{"compound": "BrCu6I5(01-13) surface", "space_group": "P3m1, No. 156", "method": "r2SCAN+rVV10", "remark": "perhaps lowered by a distortion", "surface formation energy [J/m²]": 0.2}
{"compound": "monolayer Bi2Se3 on TiSe2", "method": "r2SCAN+rVV10 with HSE06 band edges", "remark": "this method failed a lab check: a barrier's change between two contacts, against spectra", "p-type Schottky barrier height [eV]": 0.922}
{"compound": "Ba4BrHN2", "space_group": "R-3m, No. 166", "system": "-1.5% equibiaxial strain in (0001)", "method": "r2SCANh+SOC", "calculated lowest direct band-gap energy E_dir [eV]": 1.993}
{"compound": "Ca5Sr2", "space_group": "C2/c, No. 15", "method": "r²SCAN", "cohesive energy E_c [eV per atom]": 1.99, "ρ [g/cc]": 1.89}
{"compound": "Y4RhAu3", "space_group": "P4/mmm", "method": "r²SCAN", "CIE 1976 lightness": 69, "a* (CIELAB colour)": 11, "yellowness (b*)": 11, "CIELAB chroma C*": 16}
{"compound": "MgBe2Br6", "space_group": "C2/c", "method": "r2SCAN+rVV10", "hole effective mass at 2° from the a* axis [m₀]": 1.8, "m*_h,b [m₀]": 3.9, "effective mass of holes at 2° to the c-axis [m₀]": 5.6}
{"compound": "PtSe6TiZr", "space_group": "P3m1, No. 156", "method": "BEEF-vdW", "mean atomic volume [Å³/atom]": 26}
{"compound": "AgCu4Pa", "space_group": "F-43m, No. 216", "method": "r2SCAN shifted to the HSE06 gap+SOC", "direct absorption coefficient at 589 nm [per μm]": 75, "photovoltaic efficiency limit of a 0.5 μm film from direct optical transitions [%]": 7.2}
{"compound": "Mn3Si (trimanganese silicide)", "space_group": "Fm-3m, No. 225", "method": "GGA-PBEsol", "remark": "doubtful", "C12 [GPa]": 178.4, "C44 [GPa]": 145.2, "max. atomic spin moment m_s [Bohr magnetons]": 2.240, "ν_VRH": 0.292, "observed": "ordered moment 2 μB (Heusler type, for Mn, Mn I site, approximate)"}
{"compound": "Ag3Ca2MgZn4", "space_group": "P-4m2, No. 115", "method": "r²SCAN", "average Bader volume of Ca [Å3]": 15.0, "average Bader volume of Mg [Å3]": 7.7, "average Bader volume of Ag [Å3]": 26.8, "average Bader volume of Zn [Å3]": 21.6}
{"compound": "GaInPt4Y2", "space_group": "P-3m1, No. 164", "method": "PET-OMat-S (machine-learned potential)", "bulk modulus B [GPa]": 120}
{"compound": "C14H14CuN8O12", "space_group": "P-1, No. 2", "method": "r2SCAN+rVV10", "average Bader volume of Cu [Å3]": 9.8, "average Bader volume of C [Å3]": 9.4, "average Bader volume of O [Å3]": 15.2, "average Bader volume of N [Å3]": 10.1, "average Bader volume of H [Å3]": 3.7}
{"compound": "C4HfMo2Nb", "space_group": "Pmm2, No. 25", "method": "GGA-PBEsol", "mean atomic volume [Å³/atom]": 11}
{"compound": "SnZrO3", "space_group": "Amm2", "system": "+1% biaxial strain in the (010) plane, other dimensions held", "method": "HSE", "calculated lowest direct band-gap energy E_dir [eV]": 3.464, "directional harmonic mean hole mass ⟨1/m_h*⟩⁻¹ [m₀]": 0.571, "E_strain [meV atom⁻¹]": 1.952, "average in-plane stress (tensile positive) [GPa]": 2.536}
{"compound": "Hf6MnSn2", "space_group": "P-62m, No. 189", "method": "r2SCAN+SOC", "magnetic anisotropy constant K [MJ/m³]": 0.48, "MCA energy [meV per magnetic atom]": 0.57, "spin contribution to the magnetization [T]": 0.17}
{"compound": "Pd2RhY4", "space_group": "R-3m, No. 166", "method": "r²SCAN", "CIE 1976 lightness": 74, "a* (CIELAB colour)": 3, "yellowness (b*)": 7, "CIELAB chroma C*": 8}
{"compound": "BaLa2Mn3O9", "space_group": "P-3c1, No. 165", "method": "r2SCAN+U", "volume magnetization μ_0M [T]": 0.71, "spin polarization ratio at the Fermi level [%]": 100}
{"compound": "In4MnS8Zn", "space_group": "Cm, No. 8", "method": "r2SCAN+rVV10", "pressure derivative of the band gap [meV/GPa]": 36.2, "calculated ∂E_g/∂(ln V) [eV]": -1.57, "calculated dE_g^dir/d ln V [eV]": -1.57, "logarithmic derivative of the magnetic moment with respect to volume": 0.07, "bulk modulus −V(∂P/∂V) [GPa]": 43.4}
{"compound": "KEuGeS4", "space_group": "P21", "method": "r2SCAN+rVV10", "unsigned quadrupole coupling constant (QCC) of Ge [MHz]": 12.7, "highest nuclear quadrupole resonance frequency of germanium [MHz]": 2.05}
{"compound": "BeHg3S4", "space_group": "I-42m, No. 121", "method": "r²SCAN", "energy separation between the two highest valence bands [eV]": 0.00}
{"compound": "As3Ba2Cu3Sr", "space_group": "R32, No. 155", "system": "+0.5% uniaxial strain parallel to [11-20]", "method": "GGA-PBEsol", "calculated band gap [eV]": 0.0}
{"compound": "Lu6O12W", "space_group": "R-3, No. 148", "method": "r2SCAN+SOC", "SOC-induced valence-band spin splitting [meV]": 0.00, "valence-band spin-splitting coefficient α [eV Å]": 0.00, "energy separation of the spin-split conduction bands [meV]": 0.00, "linear spin-splitting coefficient of the conduction band [eV Å]": 0.00}
{"compound": "CaTiSiO5 (calcium titanium silicate)", "space_group": "C2/c, No. 15", "method": "r²SCAN", "formation energy from the elements [eV per atom]": -3.3, "observed": "CaTiSiO5 (sphene): formation enthalpy -2603 kJ/mol (298.15 K)"}
{"compound": "O3Rb2Sn2", "space_group": "R-3m, No. 166", "method": "HSE", "net magnetization [μB per atom]": 0.0}